Within r²SCAN, CoIr₅Ga₄ [P4/mmm] is found to have a Co-site μ_spin magnitude (incl. SOC) of 2.15 μB and a spin contribution to the total magnetic moment with SOC of 2.72 μB per formula unit. Within r²SCAN, Na₂BaHgF₈ [P2/m] is found to have a Hg-site μ_spin magnitude (incl. SOC) of 0.53 μB. EuMnTeO₆ [P312] was studied in r2SCAN+U, where its Eu-site μ_spin magnitude (incl. SOC) equals 6.20 μB, its Mn-site μ_spin magnitude (incl. SOC) equals 3.19 μB and its spin contribution to the total magnetic moment with SOC equals 9.98 μB per formula unit. AgMnSnSe₄ [Imma] was studied in r²SCAN, where its Mn-site μ_spin magnitude (incl. SOC) equals 3.97 μB and its spin contribution to the total magnetic moment with SOC equals 3.93 μB per formula unit. Cs₃Pu₂ZrSe₆ [C2/m] was studied in r2SCAN+rVV10, where its Pu-site μ_spin magnitude (incl. SOC) equals 4.79 μB, its Zr-site μ_spin magnitude (incl. SOC) equals 0.28 μB and its spin contribution to the total magnetic moment with SOC equals 10.68 μB per formula unit. BaGdCuTeSe₂ [Cmcm] was studied in r2SCAN+rVV10, where its Gd-site μ_spin magnitude (incl. SOC) equals 6.96 μB. Within r²SCAN, TaFe4Ni [F-43m] is found to have a Ta-site μ_spin magnitude (incl. SOC) of 0.63 μB, a Fe-site μ_spin magnitude (incl. SOC) of 2.45 μB, a Ni-site μ_spin magnitude (incl. SOC) of 0.70 μB and a spin contribution to the total magnetic moment with SOC of 9.16 μB per formula unit. Within r²SCAN, Cs₃Rb₂IrO₆ [C2/m] is found to have an Ir-site μ_spin magnitude (incl. SOC) of 0.70 μB and a spin contribution to the total magnetic moment with SOC of 1.84 μB per formula unit. Sr2Pb2EuCu3O8 [P4/mmm] was studied in r2SCAN+U, where its Eu-site μ_spin magnitude (incl. SOC) equals 5.99 μB. Within r²SCAN, HfMnRhIr [F4̄3m] is found to have a Mn-site μ_spin magnitude (incl. SOC) of 4.08 μB, a Rh-site μ_spin magnitude (incl. SOC) of 0.55 μB, an Ir-site μ_spin magnitude (incl. SOC) of 0.38 μB and a spin contribution to the total magnetic moment with SOC of 4.98 μB per formula unit. Co₄NiIr₄ [I4/mmm] was studied in r²SCAN, where its Co-site μ_spin magnitude (incl. SOC) equals 1.94 μB. Within r2SCAN+rVV10, LiPu₂Cl₈ [C2/m] is found to have a Pu-site μ_spin magnitude (incl. SOC) of 4.12 μB and a spin contribution to the total magnetic moment with SOC of 8.69 μB per formula unit.